Calculated properties

triclinic C22H18CuEr2N2O18 in P-1 by r²SCAN+rVV10 => layer net moment without 4f moments 1.00 μB per formula unit, monolayer thickness excluding van der Waals radii 8.17 Å, bulk layer spacing d 7.17 Å, shortest interlayer contact 2.16 Å